First-principles data

Na3TlTh2Te6 (C2/m, monoclinic)
functional: r²SCAN+rVV10
unit cell volume: 817.2 Å³
number of formula units Z: 2

Nb4Ir4Ga5 (P-43m, cubic)
functional: r2SCAN
unit cell volume: 223.1 Å³
number of formula units Z: 1
volume per atom: 17.16 Å³

rock-salt SiC (Fm-3m)
functional: revTPSS
unit cell volume: 65.47 Å³
number of atoms in the cell: 8

Hg8SSeTe6 (Pmm2, orthorhombic)
functional: r2SCAN
unit cell volume: 536.5 Å³
number of formula units Z: 1
volume per atom: 33.53 Å³

ThRh2Si2 (I4/mmm, tetragonal)
functional: r2SCAN
unit cell volume (10 atoms): 170.8 Å³
volume per atom: 17.08 Å³

AgVOF4 (P2_1/c, monoclinic)
functional: r²SCAN+rVV10
unit cell volume (28 atoms): 340.2 Å³

RhSbTe (Pca2_1, orthorhombic)
functional: r2SCAN
unit cell volume: 268.3 Å³
number of atoms in the cell: 12
volume per atom: 22.36 Å³

Sr4CaZn (P4/mmm, tetragonal)
functional: r2SCAN
unit cell volume (Z = 1): 267.1 Å³